Crystal, Space group, Functional, Result
BaO₆Ru₂, #55, r2SCAN, average volume of barium atoms by Bader partitioning 22.4 Å^3; average volume of ruthenium atoms by Bader partitioning 10.0 Å^3; average volume of oxygen atoms by Bader partitioning 12.3 Å^3
F₇MoRb₃, #8, r2SCAN+U, average volume of rubidium atoms by Bader partitioning 26.6 Å^3; average volume of molybdenum atoms by Bader partitioning 10.1 Å^3; average volume of fluorine atoms by Bader partitioning 15.7 Å^3
AuCaLaRh, #38, r2SCAN, average volume of calcium atoms by Bader partitioning 14.2 Å^3; average volume of lanthanum atoms by Bader partitioning 23.2 Å^3; average volume of rhodium atoms by Bader partitioning 28.7 Å^3; average volume of gold atoms by Bader partitioning 31.8 Å^3
Cu₂PtZn, #59, r2SCAN, average volume of platinum atoms by Bader partitioning 18.6 Å^3; average volume of copper atoms by Bader partitioning 11.2 Å^3; average volume of zinc atoms by Bader partitioning 10.8 Å^3
La₄Mg₇Si₆, #12, r2SCAN, average volume of lanthanum atoms by Bader partitioning 24.5 Å^3; average volume of magnesium atoms by Bader partitioning 7.4 Å^3; average volume of silicon atoms by Bader partitioning 41.3 Å^3
Al₂O₁₂Se₃, #148, r2SCAN, average volume of aluminum atoms by Bader partitioning 3.2 Å^3; average volume of selenium atoms by Bader partitioning 7.8 Å^3; average volume of oxygen atoms by Bader partitioning 15.4 Å^3
C₂₀H₁₀CoN₁₂, #2, r2SCAN+rVV10, average volume of cobalt atoms by Bader partitioning 8.9 Å^3; average volume of carbon atoms by Bader partitioning 10.5 Å^3; average volume of nitrogen atoms by Bader partitioning 16.4 Å^3; average volume of hydrogen atoms by Bader partitioning 5.7 Å^3
CaGa₉Sc₂, #123, r2SCAN, average volume of calcium atoms by Bader partitioning 12.4 Å^3; average volume of scandium atoms by Bader partitioning 11.4 Å^3; average volume of gallium atoms by Bader partitioning 19.8 Å^3
BaCoGe₂Rh, #119, r2SCAN, average volume of barium atoms by Bader partitioning 26.1 Å^3; average volume of cobalt atoms by Bader partitioning 14.6 Å^3; average volume of rhodium atoms by Bader partitioning 19.9 Å^3; average volume of germanium atoms by Bader partitioning 21.2 Å^3
BaCaSr₂, #25, r2SCAN, average volume of barium atoms by Bader partitioning 49.3 Å^3; average volume of strontium atoms by Bader partitioning 50.1 Å^3; average volume of calcium atoms by Bader partitioning 71.8 Å^3
GeSbZr, #129, r2SCAN, average volume of zirconium atoms by Bader partitioning 14.9 Å^3; average volume of germanium atoms by Bader partitioning 20.8 Å^3; average volume of antimony atoms by Bader partitioning 27.9 Å^3
BaCa₄Mg₅, #123, r2SCAN, average volume of barium atoms by Bader partitioning 35.2 Å^3; average volume of calcium atoms by Bader partitioning 18.6 Å^3; average volume of magnesium atoms by Bader partitioning 44.6 Å^3